PBEsol+DMFT gives NiAuIn (Imma) a Sommerfeld coefficient γ of 3.597 mJ/(mol K²).
PBEsol+DMFT gives VTiNbS6 (Cm) a Sommerfeld coefficient γ of 23.688 mJ/(mol K²).
r2SCAN+rVV10 predicts that amorphous IGTO (Sn:In:Ga = 52:26:22) (remark: a learned potential made the glass) has a vibrational entropy at 300 K of 2.42 k_B per atom and a ZPE of 67.4 meV per atom.
r2SCAN meta-GGA predicts that beta-Y2NCl3 (C2/m) has a phonon contribution to the entropy (T = 50 K) of 13.8 J/(mol K), a phonon contribution to the entropy (T = 100 K) of 51.0 J/(mol K), a phonon contribution to the entropy (T = 200 K) of 120.0 J/(mol K), a phonon contribution to the entropy (T = 298 K) of 170.4 J/(mol K), a phonon contribution to the entropy (T = 600 K) of 268.2 J/(mol K) and a phonon contribution to the entropy (T = 1000 K) of 343.2 J/(mol K).